DFT results

| Compound | Space group | Case | Functional | Total magnetic moment per atom [Bohr magnetons per atom] |
|---|---|---|---|---|
| Ta2Re2Ga | R-3m | - | r²SCAN | 0.0 |
| ZrRh₆Si₃P | P6̄m2 | - | r²SCAN | 0.0 |
| Ti₃Rh₉Pt₆H₂ | C222 | - | r²SCAN | 0.0 |
| Ba₂NbO₂F₃ | I4̄m2 | - | r²SCAN+rVV10 | 0.0 |
| La₃HfSb₅ | P6₃/mcm | - | r²SCAN+rVV10 | 0.0 |
| Ni₁₁P₂ | C2/m | - | GGA-PBE | 0.1 |
| Rb₂MnTe₂ | Ibam | - | GGA-PBE | 0.0 |
| AuCl | I4₁/amd | - | r²SCAN+D4 | 0.0 |
| VCr₂Ge | P4₂/mmc | - | r²SCAN | 0.0 |
| CsSrBr2Cl | P42/mcm | - | r²SCAN+rVV10 | 0.0 |
| CsRhTiO₄ | Pmmn | - | r²SCAN+rVV10 | 0.0 |
| Au2TeS2 | P2/c | - | r²SCAN+rVV10 | 0.0 |
| ordered Ba₀.₂Ca₀.₈Te | I4/mmm | - | r²SCAN+rVV10 | 0.0 |
| V₂WO₈ | Cm | - | r²SCAN | 0.0 |
| SrEuH4 | P21/m | - | r²SCAN+rVV10 | 1.2 |
| ordered MnS₀.₅Se₀.₅ | P3m1 | in the unit cell of Zn₂SSe | GGA-PBEsol | 2.3 |